{"compound": "Ruddlesden–Popper Cs₂CdCl₄", "space_group": "I4/mmm, tetragonal", "method": "GGA-PBEsol", "unit cell volume (14 atoms) [Å³]": 459.4}
{"compound": "AuCo₃Sn₄", "space_group": "P2/m, monoclinic", "method": "GGA-PBEsol", "unit cell volume (8 atoms) [Å³]": 141.9, "volume per atom [Å³]": 17.74}
{"compound": "SrYScTe4", "space_group": "P2/m", "method": "GGA-PBEsol", "unit cell volume [Å³]": 241.9, "number of formula units Z": 1}
{"compound": "TaPt₃", "space_group": "Pmmn, orthorhombic", "method": "EAM (force field)", "unit cell volume (Z = 2) [Å³]": 128.6}